{"compound": "Ac3Si2S8I", "space_group": "C2/c", "system": "Si on S's site, site 8f at 0.22 0.43 0.41", "method": "r2SCAN+rVV10 with HSE06 band edges", "remark": "further charges may be stable", "zero phonon line (hole capture at charge -1) [eV]": 2.15, "relaxation energy (hole capture at charge -1) [eV]": 0.92, "mean phonon energy (hole capture at charge -1) [meV]": 20, "classical barrier to nonradiative capture (hole capture at charge -1) [eV]": 0.41, "emission peak if radiative (hole capture at charge -1) [eV]": 1.23, "emission width at 300 K (hole capture at charge -1) [eV]": 0.53}
{"compound": "Sr6YAl(BO3)6", "space_group": "R-3, rhombohedral", "system": "Mg-for-Y substitution", "method": "r2SCAN with HSE06 band edges", "remark": "further charges may be stable", "zero phonon line (electron capture at charge 0) [eV]": 5.19, "relaxation energy (electron capture at charge 0) [eV]": 1.37, "mean phonon energy (electron capture at charge 0) [meV]": 81, "lower bound on the Huang Rhys factor (electron capture at charge 0)": 16.9, "classical barrier to nonradiative capture (electron capture at charge 0) [eV]": 2.66, "emission peak if radiative (electron capture at charge 0) [eV]": 3.82}